| crystal | space group | functional | N(EF) [per eV per atom] |
|---|---|---|---|
| monoclinic Ga3Ti4Sc2C3 | C2/c, No. 15 | DFT-r2SCAN | 0.33 |
| Ca2Au3Ga4Sb | P-4m2 | DFT-r2SCAN | 0.31 |
| LiRhGa2 | Fm-3m | DFT-r2SCAN | 0.34 |
| Ba3Pd2Zn4 | C2/m | DFT-r2SCAN | 0.57 |
| Ba2MgAg3Bi4 | P-4m2 | r²SCAN+rVV10 | 0.11 |
| tetragonal Au2PrSi2 | I4/mmm, No. 139 | DFT-r2SCAN | 0.24 |
| tetragonal InCo5Sc2Si2 | P4/mbm, No. 127 | DFT-r2SCAN | 0.37 |
| hexagonal Al3Y5La | P-62m, No. 189 | DFT-r2SCAN | 0.81 |
| LaMgPt4 | F-43m | DFT-r2SCAN | 0.40 |
| SmPdSn | Pnma | DFT-r2SCAN | 0.54 |
| orthorhombic Ir6ZrSc5 | Immm, No. 71 | DFT-r2SCAN | 0.53 |
| orthorhombic In2Pd8As | Immm, No. 71 | DFT-r2SCAN | 0.41 |
| trigonal Nb2SnAuS4 | P-3m1, No. 164 | DFT-r2SCAN | 0.22 |
| orthorhombic Au4La3Ge4 | Immm, No. 71 | DFT-r2SCAN | 0.34 |